DFT results

Pd6ZnIn5 (Immm) / r²SCAN / elastic stiffness constant C11: 202 GPa / elastic stiffness constant C12: 126 GPa / elastic stiffness constant C13: 85.0 GPa / elastic stiffness constant C22: 157 GPa / elastic stiffness constant C23: 123 GPa / elastic stiffness constant C33: 189 GPa
Sr3MnTi2O9 (P-3m1) / r2SCAN+U / elastic stiffness constant C11: 356 GPa / elastic stiffness constant C12: 107 GPa / elastic stiffness constant C13: 104 GPa / elastic stiffness constant C33: 357 GPa / elastic stiffness constant C44: 122 GPa / elastic stiffness constant C14: 3.0 GPa
SrPtF6 (R-3) / r²SCAN / elastic stiffness constant C15: 9.5 GPa
AgFeV2O7 (P-1) / r2SCAN+U / elastic stiffness constant C11: 164 GPa / elastic stiffness constant C12: 54.7 GPa / elastic stiffness constant C13: 76.8 GPa / elastic stiffness constant C22: 117 GPa / elastic stiffness constant C23: 65.8 GPa / elastic stiffness constant C33: 156 GPa
Sr2In2Sn3 (C2/m) / r²SCAN / elastic stiffness constant C11: 58.1 GPa / elastic stiffness constant C12: 30.2 GPa / elastic stiffness constant C13: 18.4 GPa / elastic stiffness constant C22: 71.2 GPa / elastic stiffness constant C23: 27.2 GPa / elastic stiffness constant C33: 80.2 GPa
Hf2Ni4ZnAl (P-3m1) / r²SCAN / elastic stiffness constant C11: 257 GPa / elastic stiffness constant C12: 134 GPa / elastic stiffness constant C13: 117 GPa / elastic stiffness constant C33: 260 GPa / elastic stiffness constant C44: 62.9 GPa / elastic stiffness constant C14: 7.8 GPa
Ba3Mg2Zn4 (C2/m) / r²SCAN / elastic stiffness constant C46: -3.5 GPa
CdBe2Se3 (Fdd2) / r²SCAN / elastic stiffness constant C11: 120 GPa / elastic stiffness constant C12: 31.6 GPa / elastic stiffness constant C13: 51.6 GPa / elastic stiffness constant C22: 125 GPa / elastic stiffness constant C23: 51.1 GPa / elastic stiffness constant C33: 93.9 GPa
Ta2NbSe6 (C2/m) / r2SCAN+rVV10 / elastic stiffness constant C46: 21.0 GPa
YScCuGa (F-43m) / r²SCAN / elastic stiffness constant C11: 128 GPa / elastic stiffness constant C12: 58.6 GPa / elastic stiffness constant C44: 44.5 GPa
SrCa2N2 (P-3m1) / r²SCAN / elastic stiffness constant C11: 131 GPa / elastic stiffness constant C12: 53.7 GPa / elastic stiffness constant C13: 51.4 GPa / elastic stiffness constant C33: 79.4 GPa / elastic stiffness constant C44: 50.6 GPa / elastic stiffness constant C14: -28.7 GPa
CsRu(NH3)6(ClO4)2Cl2 (R-3) / r2SCAN+rVV10 / elastic stiffness constant C15: -0.1 GPa
Bi4Te5S (Cm) / r2SCAN+rVV10 and r2SCAN / elastic stiffness constant C11: 31.5 GPa / elastic stiffness constant C12: 15.5 GPa / elastic stiffness constant C13: 19.6 GPa / elastic stiffness constant C22: 72.3 GPa / elastic stiffness constant C23: 22.3 GPa / elastic stiffness constant C33: 65.0 GPa
PdAu4Sn (C2/m) / r²SCAN / elastic stiffness constant C11: 146 GPa / elastic stiffness constant C12: 121 GPa / elastic stiffness constant C13: 122 GPa / elastic stiffness constant C22: 154 GPa / elastic stiffness constant C23: 129 GPa / elastic stiffness constant C33: 195 GPa
H-type La2Si2O7 (P-1) / r²SCAN / elastic stiffness constant C24: 21.2 GPa / elastic stiffness constant C25: 14.9 GPa / elastic stiffness constant C26: 2.0 GPa / elastic stiffness constant C34: 26.5 GPa / elastic stiffness constant C35: 21.3 GPa / elastic stiffness constant C36: -3.4 GPa
Ca2Ni12Si7 (P-6) / r²SCAN / elastic stiffness constant C11: 213 GPa / elastic stiffness constant C12: 133 GPa / elastic stiffness constant C13: 143 GPa / elastic stiffness constant C33: 196 GPa / elastic stiffness constant C44: 73.1 GPa
C6H12MnN8O4 (P-1) / r2SCAN+rVV10 / elastic stiffness constant C11: 34.1 GPa / elastic stiffness constant C12: 14.8 GPa / elastic stiffness constant C13: 9.2 GPa / elastic stiffness constant C22: 24.0 GPa / elastic stiffness constant C23: 19.4 GPa / elastic stiffness constant C33: 38.0 GPa
SrCu(SO4)2 (P-1) / r²SCAN / elastic stiffness constant C11: 165 GPa / elastic stiffness constant C12: 45.9 GPa / elastic stiffness constant C13: 45.7 GPa / elastic stiffness constant C22: 101 GPa / elastic stiffness constant C23: 37.9 GPa / elastic stiffness constant C33: 78.9 GPa
Mn2VO3(PO4) (Cm) / r2SCAN+U and HSE06 / elastic stiffness constant C46: 2.5 GPa
NiPt2Cu2 (C2/m) / r²SCAN / elastic stiffness constant C46: -12.4 GPa
LaIn3Se6 (P21/m) / r2SCAN+rVV10 / elastic stiffness constant C44: 16.6 GPa / elastic stiffness constant C55: 22.0 GPa / elastic stiffness constant C66: 30.2 GPa / elastic stiffness constant C15: 4.1 GPa / elastic stiffness constant C25: 0.7 GPa / elastic stiffness constant C35: -1.2 GPa
FeCo4Ga3 (R-3m) / r²SCAN / elastic stiffness constant C11: 316 GPa / elastic stiffness constant C12: 103 GPa / elastic stiffness constant C13: 110 GPa / elastic stiffness constant C33: 313 GPa / elastic stiffness constant C44: 66.1 GPa / elastic stiffness constant C14: -45.8 GPa
Sc6Si2BiSe3 (C2/m) / r²SCAN / elastic stiffness constant C46: -8.8 GPa
Ni5V(PO4)6 (R3) / r2SCAN+U / elastic stiffness constant C15: 0.4 GPa
MgZnSe2 (Pmc21) / r2SCAN+rVV10 / elastic stiffness constant C11: 88.8 GPa / elastic stiffness constant C12: 45.5 GPa / elastic stiffness constant C13: 37.0 GPa / elastic stiffness constant C22: 89.2 GPa / elastic stiffness constant C23: 40.3 GPa / elastic stiffness constant C33: 100 GPa
Sc2ZrIr (Cmcm) / r²SCAN / elastic stiffness constant C11: 119 GPa / elastic stiffness constant C12: 75.6 GPa / elastic stiffness constant C13: 65.0 GPa / elastic stiffness constant C22: 134 GPa / elastic stiffness constant C23: 61.5 GPa / elastic stiffness constant C33: 107 GPa
Ag2ZnSnTe2S2 (Fmm2) / r2SCAN+rVV10 / elastic stiffness constant C11: 81.3 GPa / elastic stiffness constant C12: 29.6 GPa / elastic stiffness constant C13: 41.9 GPa / elastic stiffness constant C22: 91.6 GPa / elastic stiffness constant C23: 50.3 GPa / elastic stiffness constant C33: 69.9 GPa
ReO3-type CaZrF6 / r²SCAN / elastic stiffness constant C11: 162 GPa / elastic stiffness constant C12: 10.7 GPa / elastic stiffness constant C44: 8.5 GPa
Ti2VAl (P4/mmm) / r²SCAN / elastic stiffness constant C11: 153 GPa / elastic stiffness constant C12: 120 GPa / elastic stiffness constant C13: 102 GPa / elastic stiffness constant C33: 178 GPa / elastic stiffness constant C44: 78.4 GPa / elastic stiffness constant C66: 92.6 GPa
YScMg6 (P4/mmm) / r²SCAN / elastic stiffness constant C11: 99.4 GPa / elastic stiffness constant C12: -0.7 GPa / elastic stiffness constant C13: 34.1 GPa / elastic stiffness constant C33: 63.0 GPa / elastic stiffness constant C44: 49.8 GPa / elastic stiffness constant C66: 15.2 GPa
C8H13NO6 (P21) / r2SCAN+rVV10 / elastic stiffness constant C44: 8.1 GPa / elastic stiffness constant C55: 9.4 GPa / elastic stiffness constant C66: 3.2 GPa / elastic stiffness constant C15: 0.8 GPa / elastic stiffness constant C25: 2.7 GPa / elastic stiffness constant C35: 4.4 GPa
Cr2TiTe6 (C2/m) / r2SCAN+rVV10 / elastic stiffness constant C46: 3.0 GPa